Simulation summary

r²SCAN gives triclinic SrSe2O5 in P-1, No. 2 a Cv(50 K) of 39.2 J/(mol K), a Cv(100 K) of 84.0 J/(mol K), a Cv(200 K) of 131.2 J/(mol K), a Cv(298 K) of 156.0 J/(mol K), a Cv(600 K) of 184.8 J/(mol K) and a Cv(1000 K) of 193.6 J/(mol K).
r²SCAN gives hexagonal CaAg3Ga2 in P6/mmm, No. 191 a formation energy relative to the convex hull of 73 meV atom⁻¹, an E_coh per atom of 2.96 eV per atom, a density of states at the Fermi level of 0.38 per eV per atom, a Sommerfeld parameter γ from the bare DOS at EF of 5.34 mJ/(mol K²) and a mass per unit volume of 7.02 g cm⁻³.
r²SCAN gives CaMgAu2Zn2 in P-3m1 a formation energy relative to the convex hull of 0.0 meV atom⁻¹, an E_coh per atom of 2.82 eV per atom, a density of states at the Fermi level of 0.37 per eV per atom, a Sommerfeld parameter γ from the bare DOS at EF of 5.28 mJ/(mol K²), a mass per unit volume of 8.35 g cm⁻³ and a formation energy E_f calculated with spin–orbit coupling (SOC) of -0.571 eV per atom.
r2SCAN+U gives Sr2Ti2O5 in P4/mmm a formation energy relative to the convex hull of 78 meV atom⁻¹, a density of states at the Fermi level of 0.15 per eV per atom, a Sommerfeld parameter γ from the bare DOS at EF of 3.24 mJ/(mol K²) and a mass per unit volume of 4.94 g cm⁻³.
PBEsol+DMFT gives rhombohedral Zr4Cr in R-3m, No. 166 an electronic specific heat coefficient of 15.255 mJ/(mol K²).
r²SCAN gives tetragonal Ba5Zn2Sn in I4/mcm, No. 140 a formation energy relative to the convex hull of 35 meV atom⁻¹, an E_coh per atom of 2.41 eV per atom, a density of states at the Fermi level of 0.67 per eV per atom, a Sommerfeld parameter γ from the bare DOS at EF of 12.56 mJ/(mol K²), a mass per unit volume of 4.66 g cm⁻³ and a formation energy E_f calculated with spin–orbit coupling (SOC) of -0.358 eV per atom.
GGA-PBEsol gives EuGe2-type BaSi2 a lowest zone-centre optic mode frequency (negative when imaginary) of 145.3 cm-1, an orientation-averaged linear thermal expansion coefficient αL(300 K) of 10.52 ×10⁻⁶ K⁻¹, a CTE perpendicular to c at 300 K of 12.12 ×10⁻⁶ K⁻¹, an αc at 300 K of 7.314 ×10⁻⁶ K⁻¹, a Grüneisen parameter at 300 K of 1.144 and a Cp at 300 K of 69.72 J/(mol K). Measurements on BaSi2 (Pnma) find a linear thermal expansion coefficient of 8.4 10⁻⁶/K (300 to 1373 K) and a linear thermal expansion coefficient of 8.2 10⁻⁶/K (293 to 923 K).
r²SCAN predicts that In14BiSb in Amm2 has an E_coh per atom of 2.39 eV per atom, a density of states at the Fermi level of 0.42 per eV per atom, a Sommerfeld parameter γ from the bare DOS at EF of 15.8 mJ/(mol K²), a mass per unit volume of 7.29 g cm⁻³ and a formation energy E_f calculated with spin–orbit coupling (SOC) of 0.011 eV per atom.
r²SCAN gives monoclinic Ag5Al4 in C2/m, No. 12 a formation energy relative to the convex hull of 31 meV atom⁻¹, an E_coh per atom of 3.21 eV per atom, a density of states at the Fermi level of 0.26 per eV per atom, a Sommerfeld parameter γ from the bare DOS at EF of 5.49 mJ/(mol K²) and a mass per unit volume of 7.27 g cm⁻³.
r2SCAN, harmonic, at constant volume gives orthorhombic Ba3Ti2O7 in Fmm2, No. 42 a Cv (r2SCAN, harmonic, T = 298 K) of 247 J/(mol K).
PBEsol+DMFT predicts that tetragonal Co2Ni3Cu in P4/mmm, No. 123 has an electronic specific heat coefficient of 116.10 mJ/(mol K²).
r²SCAN gives triclinic CeHf7O16 in P-1, No. 2 a Cv(50 K) of 70 J/(mol K), a Cv(100 K) of 187 J/(mol K), a Cv(200 K) of 362 J/(mol K), a Cv(298 K) of 458 J/(mol K), a Cv(600 K) of 554 J/(mol K) and a Cv(1000 K) of 583 J/(mol K).